Simulation summary

r²SCAN+D4 run on rhombohedral Ba2AuN (No. 166) finished: unit cell volume (hexagonal axes, Z = 3) = 334.7 Å³
r2SCAN run on hexagonal SrCu2 (No. 191) finished: unit cell volume (3 atoms) = 66.06 Å³, volume per atom = 22.02 Å³
PBEsol run on monoclinic Cr6C5 (No. 12) finished: unit cell volume = 197.3 Å³, number of atoms in the cell = 22
r²SCAN+rVV10 run on tetragonal AgI finished: unit cell volume (4 atoms) = 124.3 Å³, volume per atom = 31.08 Å³
HSE06 run on trigonal CsK3O2 (No. 164) finished: unit cell volume = 326.2 Å³, number of atoms in the cell = 12
r2SCAN run on tetragonal Rh2H (No. 115) finished: unit cell volume (3 atoms) = 31.77 Å³
HSE06 run on rhombohedral Mg4SnSe2Te3 (No. 160) finished: unit cell volume (hexagonal axes) = 751.2 Å³, number of formula units Z = 3
r²SCAN0 run on orthorhombic NdFeO3 finished: unit cell volume = 234.4 Å³, number of atoms in the cell = 20, volume per atom = 11.72 Å³
r2SCAN run on monoclinic Sm2SiO5 (No. 15) finished: unit cell volume = 902.4 Å³, number of atoms in the cell = 64, volume per atom = 14.10 Å³
MACE-MPA-0 (machine-learned potential) run on orthorhombic PbMgSnTe3 (No. 44) finished: unit cell volume = 381.0 Å³, number of formula units Z = 2
AM05 run on orthorhombic BeHgS2 (No. 26) finished: unit cell volume (Z = 2) = 153.2 Å³
PET-OMat-S (machine-learned potential) run on orthorhombic RuFe (No. 65) finished: unit cell volume (Z = 2) = 52.81 Å³